According to r2SCAN, Zr4InGe7 [I-4m2] has a net moment of 0.00 μB/formula unit. At the MS-B86bl level, mu-Nb6Fe7 [R-3m] (remark: other calculations of this phase find no net moment) shows a magnetic moment of 10.49 μB/formula unit. According to r2SCAN, YFeNi4 [P-6m2] has a total magnetic moment per formula unit of 4.42 μB. According to r2SCAN+rVV10, K3AcU2Te6 [C2/m] has a net magnetic moment of 6.0 μB per formula unit. According to r2SCAN, CsK2As7 [P-1] has a total magnetic moment of 0.00 μB/formula unit. According to WC+SOC, tetrataenite (NiFe) has a magnetic moment of 3.11 μB per formula unit. At the r2SCAN level, HgWN2 [P63/mmc] shows a magnetic moment of 0.00 μB per formula unit. At the OFR2 level, Cu4Ge [I4/m] shows a magnetic moment of 0.00 μB/formula unit.